r2SCAN+D3(BJ) predicts that In2TeSe (R3m) has a cell volume V (hexagonal axes) of 391.4 Å³ and a number of formula units Z of 3. PET-MAD-S 1.6+D3(BJ) (machine-learned potential) predicts that Mg3PbS4 (R3m) has a volume of the unit cell (hexagonal axes) of 597.4 Å³ and a number of formula units Z of 3. HSEsol+SOC gives Rh4Nb3TaLa2 (C222) a unit cell volume (20 atoms) of 407.4 Å³. r2SCAN+rVV10 gives HfEr2K2Se6 (C2/m) a unit cell volume (Z = 2) of 638.7 Å³. MACE-MPA-0 (machine-learned potential) predicts that In2Si2O7 (C2/m) has a unit cell volume of 273.7 Å³ and a number of formula units Z of 2. revPBE predicts that 211 MAX phase AlNb2C has a unit cell volume of 118.7 Å³, a number of atoms in the cell of 8 and a volume per atom of 14.84 Å³. r2SCAN gives diboron trioxide-I a conventional cell volume of 137.1 Å³ and a number of atoms in the cell of 15. MACE-MPA-0 (machine-learned potential) predicts that MnInF3 (C2/m) (remark: not the ground state) has a cell volume (Z = 4) of 404.2 Å³. MACE-MPA-0 (machine-learned potential) predicts that double perovskite barium iron molybdenum oxide has a cell volume (Z = 4) of 553.0 Å³. r2SCAN predicts that Ni2BaF6 (Fm-3m) has a conventional cell volume (36 atoms) of 506.2 Å³. PBE gives SnSeN2S (I-4m2) a conventional cell volume (Z = 2) of 164.2 Å³ and a volume per atom of 16.42 Å³. MACE-MPA-0+D3(BJ) (machine-learned potential) predicts that HfZrS4 (C2/m) has a unit cell volume of 523.4 Å³ and a number of formula units Z of 4. r2SCAN predicts that TaWCSi (R3m) has a cell volume (hexagonal axes, Z = 3) of 162.6 Å³ and a volume per atom of 13.55 Å³. PET-MAD-S 1.6 (machine-learned potential) gives Al2In3N3P2 (Cm) a unit cell volume of 333.3 Å³ and a number of atoms in the cell of 20. vdW-DF-C09 predicts that PdZrP (P-62m) has a volume of the unit cell of 142.1 Å³ and a number of atoms in the cell of 9. MACE-MPA-0 (machine-learned potential) gives RuFe5Pt2 (Cmmm) a unit cell volume of 212.5 Å³ and a number of atoms in the cell of 16. PBE gives LaNaCs2F6 (Fm-3m) a unit cell volume (Z = 4) of 839.2 Å³. HSE06 predicts that InGaAl4Sb6 (Cm) has a unit-cell volume of 724.3 Å³ and a number of atoms in the cell of 24. r2SCAN+rVV10 predicts that TaNF2 (Cmcm) has a volume of the conventional unit cell of 210.1 Å³ and a number of formula units Z of 4. r2SCAN predicts that Sn5Sr3 (Cmcm) has a unit-cell volume (Z = 4) of 1017 Å³ and a volume per atom of 31.78 Å³. PET-MAD-S 1.6 (machine-learned potential) predicts that niobium digermanide (P6_222) has a unit cell volume (Z = 3) of 145.2 Å³. PET-OMat-S (machine-learned potential) predicts that Ta2Co4AlAg (Cmmm) has a cell volume of 215.2 Å³ and a number of formula units Z of 2. PW91 predicts that Cu2AuAsSe4 (P-42m) has a unit cell volume (8 atoms) of 192.2 Å³ and a volume per atom of 24.03 Å³. r2SCAN+U gives VBiSrO5 (Pbca) a volume of the unit cell of 1030 Å³ and a number of atoms in the cell of 64.